Simulation summary

* Cu8Zn2Al (C2/m): r²SCAN copper 3d occupation number per atom 9.8, DOS-weighted average of E − EF over occupied Cu 3d states -3.32 eV, zinc 3d occupation number per atom 10, DOS-weighted average of E − EF over occupied Zn 3d states -7.75 eV, aluminum 3p occupation number per atom 2.9, DOS-weighted average of E − EF over occupied Al 3p states -4.15 eV
* CuSe6Br2 (P-1): r²SCAN+rVV10 copper 3d occupation number per atom 9.5, occupied Cu 3d band centre relative to the VBM -2.54 eV, selenium 4p occupation number per atom 4.0, occupied Se 4p band centre relative to the VBM -3.19 eV, bromine 4p occupation number per atom 5.5, occupied Br 4p band centre relative to the VBM -2.34 eV
* NaTl3MnCl6 (sodium thallium manganese chloride) (R-3c): r²SCAN+U+rVV10 thallium 6s occupation number per atom 1.9, occupied Tl 6s band centre relative to the VBM -3.17 eV, thallium 6p occupation number per atom 0.8, manganese 3d occupation number per atom 5.2, occupied Mn 3d band centre relative to the VBM -2.78 eV, chlorine 3p occupation number per atom 5.6
* Y2In2SeS3 (P3m1): r²SCAN+rVV10 sulfur 3p occupation number per atom 4.7, occupied S 3p band centre relative to the VBM -3.19 eV
* Y5GeSi2 (I4/mcm): r²SCAN silicon 3p occupation number per atom 3.1, DOS-weighted average of E − EF over occupied Si 3p states -2.49 eV
* AgBiBr4 (silver bismuth bromide) (P2/m): r²SCAN+rVV10 silver 4d occupation number per atom 9.9, occupied Ag 4d band centre relative to the VBM -2.14 eV, bismuth 6s occupation number per atom 2.0, occupied Bi 6s band centre relative to the VBM -10.39 eV, bismuth 6p occupation number per atom 2.0, bromine 4p occupation number per atom 5.4
* EuHfF7 (europium hafnium fluoride) (P2_1): r²SCAN fluorine 2p occupation number per atom 5.5, occupied F 2p band centre relative to the VBM -2.65 eV
* BiAuS2 (bismuth gold sulfide) (P1): r²SCAN+rVV10 bismuth 6s occupation number per atom 1.9, occupied Bi 6s band centre relative to the VBM -10.21 eV, bismuth 6p occupation number per atom 2.3, gold 5d occupation number per atom 9.5, occupied Au 5d band centre relative to the VBM -3.06 eV, sulfur 3p occupation number per atom 4.6
* MnPdTe2 (manganese palladium telluride) (R3m): r²SCAN+rVV10 tellurium 5p occupation number per atom 4.4, DOS-weighted average of E − EF over occupied Te 5p states -3.05 eV
* C12H12CrO6 (R3c): r²SCAN+rVV10 chromium 3d occupation number per atom 5.3, occupied Cr 3d band centre relative to the VBM -1.25 eV, hydrogen 1s occupation number per atom 0.6, occupied H 1s band centre relative to the VBM -6.10 eV, carbon 2p occupation number per atom 2.6, occupied C 2p band centre relative to the VBM -5.95 eV
* lithium trifluoroberyllate (LiBeF3) (C2/c): r²SCAN fluorine 2p occupation number per atom 5.7, occupied F 2p band centre relative to the VBM -1.79 eV
* CoGaGe2 (cobalt gallium germanide) (Cmcm): r²SCAN germanium 4s occupation number per atom 1.4, DOS-weighted average of E − EF over occupied Ge 4s states -8.89 eV, germanium 4p occupation number per atom 2.7, DOS-weighted average of E − EF over occupied Ge 4p states -4.76 eV
* In2Ti3S8 (indium titanium sulfide) (C2/m): r²SCAN indium 5s occupation number per atom 1.0, DOS-weighted average of E − EF over occupied In 5s states -7.44 eV, indium 5p occupation number per atom 1.5, titanium 3d occupation number per atom 2.6, DOS-weighted average of E − EF over occupied Ti 3d states -3.14 eV, sulfur 3p occupation number per atom 4.7
* Tl2Cu2PuSe4 (thallium copper plutonium selenide) (C2/m): r²SCAN+rVV10 thallium 6s occupation number per atom 1.9, DOS-weighted average of E − EF over occupied Tl 6s states -5.05 eV, thallium 6p occupation number per atom 0.9, copper 3d occupation number per atom 9.7, DOS-weighted average of E − EF over occupied Cu 3d states -2.34 eV, plutonium 6d occupation number per atom 2.5
* Ba2InAl (Amm2): r²SCAN barium 5p occupation number per atom 6.0, DOS-weighted average of E − EF over occupied Ba 5p states -14.22 eV, indium 5s occupation number per atom 1.4, DOS-weighted average of E − EF over occupied In 5s states -5.20 eV, indium 5p occupation number per atom 2.9, DOS-weighted average of E − EF over occupied In 5p states -1.35 eV
* Cu3Ga (P63/mmc): r²SCAN copper 3d occupation number per atom 9.7, DOS-weighted average of E − EF over occupied Cu 3d states -3.40 eV, gallium 4s occupation number per atom 1.4, DOS-weighted average of E − EF over occupied Ga 4s states -7.20 eV, gallium 4p occupation number per atom 2.8, DOS-weighted average of E − EF over occupied Ga 4p states -4.02 eV
* Mn2Ni4GaAl intermetallic (P4/mmm): r²SCAN manganese 3d occupation number per atom 5.6, DOS-weighted average of E − EF over occupied Mn 3d states -3.02 eV, nickel 3d occupation number per atom 8.9, DOS-weighted average of E − EF over occupied Ni 3d states -2.54 eV, gallium 4s occupation number per atom 1.3, DOS-weighted average of E − EF over occupied Ga 4s states -7.79 eV
* La8As3Te4Se (R-3m): r²SCAN+rVV10 lanthanum 5d occupation number per atom 2.1, lanthanum 4f occupation number per atom 0.2, DOS-weighted average of E − EF over occupied La 4f states -2.25 eV, arsenic 4s occupation number per atom 1.5, DOS-weighted average of E − EF over occupied As 4s states -10.63 eV, arsenic 4p occupation number per atom 3.7
* Na2PaTi2S6 (sodium protactinium titanium sulfide) (C2/m): r²SCAN protactinium 6d occupation number per atom 2.8, protactinium 5f occupation number per atom 1.7, DOS-weighted average of E − EF over occupied Pa 5f states -2.33 eV, titanium 3d occupation number per atom 2.7, DOS-weighted average of E − EF over occupied Ti 3d states -2.62 eV, sulfur 3p occupation number per atom 4.7
* Y4Fe2InGe4 (yttrium iron indium germanide) (C2/m): r²SCAN indium 5p occupation number per atom 2.1, DOS-weighted average of E − EF over occupied In 5p states -2.91 eV, germanium 4s occupation number per atom 1.3, DOS-weighted average of E − EF over occupied Ge 4s states -8.98 eV, germanium 4p occupation number per atom 3.1, DOS-weighted average of E − EF over occupied Ge 4p states -2.87 eV
* Pd8GaTe2 (palladium gallium telluride) (C2/m): r²SCAN tellurium 5s occupation number per atom 1.7, DOS-weighted average of E − EF over occupied Te 5s states -12.79 eV, tellurium 5p occupation number per atom 3.9, DOS-weighted average of E − EF over occupied Te 5p states -5.16 eV
* Ru2CrSi (ruthenium chromium silicide) (Fm-3m): r²SCAN ruthenium 4d occupation number per atom 7.4, occupied Ru 4d band centre relative to the VBM -3.28 eV, chromium 3d occupation number per atom 4.9, occupied Cr 3d band centre relative to the VBM -2.54 eV, silicon 3p occupation number per atom 2.7, occupied Si 3p band centre relative to the VBM -4.89 eV
* YHfCo4 intermetallic (F-43m): r²SCAN yttrium 4d occupation number per atom 2.5, DOS-weighted average of E − EF over occupied Y 4d states -2.67 eV, hafnium 5d occupation number per atom 3.0, DOS-weighted average of E − EF over occupied Hf 5d states -2.50 eV, cobalt 3d occupation number per atom 7.8, DOS-weighted average of E − EF over occupied Co 3d states -2.27 eV
* Na2PaCl6 (sodium protactinium chloride) (P4_2/mnm): r²SCAN+rVV10 protactinium 6d occupation number per atom 2.1, protactinium 5f occupation number per atom 1.8, occupied Pa 5f band centre relative to the VBM -1.59 eV, chlorine 3p occupation number per atom 5.4, occupied Cl 3p band centre relative to the VBM -4.01 eV